First-principles data

LiFe3Cl8 (C2/m); r2SCAN+U+rVV10; electron mass (along a) 7.9 m_e; electron mass (along b) 17 m_e